Computed values

Within r2SCAN, Sc(BF4)3 [P6_3/m] is found to have an absolute value of the nuclear quadrupole coupling constant of boron of 1.12 MHz and a highest zero-field quadrupole resonance frequency of the B nuclei of 0.577 MHz.
Sc on Hf's site in amorphous HfSiO4 was studied in HSE06 (remark: this method failed its lab check; a learned potential made the glass), where its standard deviation of the (0/-1) charge transition level above the VBM across sites equals 0.21 eV.
Within r²SCAN+rVV10, SrAl4Te7 [Pmn2_1] is found to have an electron effective mass along a of 0.20 m_e, an electron effective mass along c of 1.0 m_e and a me* along b of 2.2 m_e.
EuCdGeS4 [Ama2] (on the r2SCAN structure) was studied in r²SCAN0, where its calculated minimum direct band gap equals 3.13 eV. Experimentally, it has a band gap of 2.5 eV (orthorhombic).